Simulation summary

Ba2AuP2 (C2/m) by r2SCAN+rVV10 → energy above the hull (EAH) 51 meV atom⁻¹, atomisation energy per atom 4.14 eV atom⁻¹, N(E_F) 0.03 per eV per atom, Sommerfeld constant without mass enhancement 0.40 mJ/(mol K²), volumetric mass density 6.49 g/cm^3, heat of formation with spin-orbit effects included -1.076 eV atom⁻¹
ZrPd2Cu (I4/mmm) by r2SCAN meta-GGA → energy above the hull (EAH) 24 meV atom⁻¹, atomisation energy per atom 5.06 eV atom⁻¹, N(E_F) 0.39 per eV per atom, Sommerfeld constant without mass enhancement 3.68 mJ/(mol K²), volumetric mass density 9.85 g/cm^3
Ca2Y2Pt3 (R-3m) by r2SCAN meta-GGA → energy above the hull (EAH) 50 meV atom⁻¹, atomisation energy per atom 5.28 eV atom⁻¹, N(E_F) 0.65 per eV per atom, Sommerfeld constant without mass enhancement 10.78 mJ/(mol K²), volumetric mass density 8.45 g/cm^3, heat of formation with spin-orbit effects included -1.042 eV atom⁻¹
Co3Te2Se2 (C2/m) by r2SCAN meta-GGA → energy above the hull (EAH) 68 meV atom⁻¹, atomisation energy per atom 3.57 eV atom⁻¹, N(E_F) 0.33 per eV per atom, Sommerfeld constant without mass enhancement 5.39 mJ/(mol K²), volumetric mass density 7.50 g/cm^3, heat of formation with spin-orbit effects included -0.174 eV atom⁻¹